Calculations on pseudobrookite Fe<sub>2</sub>TiO<sub>5</sub> with r²SCAN+U yield a volume of the conventional unit cell (Z = 4) of 366.7 Å³.